DFT results

When AgGeLiO$_{3}$ (Pmm2) is calculated with DFT (PBE), the volume of the unit cell is 168.2 Å³ and the number of formula units Z is 2.

We ran r2SCAN meta-GGA on filled skutterudite Os$_{4}$Sb$_{12}$Sr and found that its volume of the unit cell is 826.5 Å³, its number of atoms in the cell is 34 and its volume per atom is 24.31 Å³.

When NaCl-type IK is calculated with MACE-MPA-0 (machine-learned potential), the volume of the unit cell is 368.4 Å³ and the number of formula units Z is 4.

When AgCu$_{3}$Pt$_{2}$ (P4/mmm) is calculated with HSE06 hybrid DFT, the volume of the unit cell is 83.83 Å³ and the number of formula units Z is 1.

We ran r2SCAN meta-GGA on FeSeZr$_{4}$ (Pnma) and found that its volume of the unit cell (24 atoms) is 469.2 Å³.

When CuGe$_{2}$Ni$_{5}$ (I4/mmm) is calculated with r2SCAN meta-GGA, the volume of the unit cell is 179.0 Å³, the number of formula units Z is 2 and the volume per atom is 11.19 Å³.

We ran DFT (PBEsol) on CaGeIr$_{2}$Si (I4mm) and found that its volume of the unit cell (10 atoms) is 170.9 Å³.

We ran r2SCAN meta-GGA on full-Heusler HfPd$_{2}$Sn and found that its volume of the unit cell (Z = 4) is 282.2 Å³.

We ran MACE-MPA-0 (machine-learned potential) on Cs2SrMnI2Br4 (I4/mmm) and found that its volume of the unit cell is 814.2 Å³ and its number of formula units Z is 2.

When Br$_{2}$GeLu$_{2}$ (P$\bar{3}$m1) is calculated with PET-OMAD-S+D3(BJ) (machine-learned potential), the volume of the unit cell (Z = 1) is 124.0 Å³.

When HfNb$_{2}$O$_{8}$W (Cmmm) is calculated with HSE06 hybrid DFT, the volume of the unit cell (24 atoms) is 282.9 Å³.

We ran rSCAN on LaPt5 (P6/mmm) and found that its volume of the unit cell (Z = 1) is 112.2 Å³ and its volume per atom is 18.70 Å³.